First-principles data

Formula  Symmetry  System  Functional  Isomer shift against CaSnO3 or SnO2 (Sn) [mm/s]  Quadrupole splitting (Sn) [mm/s]  Field gradient Vzz (Sn) [×10²¹ V/m²]  Field gradient's asymmetry (Sn)
tetragonal Sn  I4_1/amd  tin-119 Mössbauer spectra  r2SCAN  2.66  -0.86  10.4  0.10